Calculated properties

When α-quartz SiO2 [P3121] is calculated with BKS (force field), the cell volume (9 atoms) is 114.5 Å³ and the volume per atom is 12.72 Å³.

We ran PET-OMat-S (machine-learned potential) on InGa2N3 [P3m1] and found that its cell volume is 79.05 Å³ and its number of formula units Z is 1.

When BaRhF6 [Fm-3m] is calculated with r²SCAN, the cell volume (32 atoms) is 724.2 Å³.

When CrWMoO9 [P2/m] is calculated with GGA-PBE, the cell volume (12 atoms) is 174.8 Å³.

When RuIrAu2 [I-4m2] is calculated with LDA, the cell volume (Z = 2) is 120.4 Å³ and the volume per atom is 15.05 Å³.

We ran r²SCAN on BaSr2RhO5 [Immm] and found that its cell volume is 272.0 Å³ and its number of formula units Z is 2.

We ran r2SCAN+rVV10 on BaSn2I6 [P-31m] and found that its cell volume (Z = 1) is 411.3 Å³.

We ran MACE-MPA-0 (machine-learned potential) on BaLaNiO4 [I4mm] and found that its cell volume (Z = 2) is 201.3 Å³.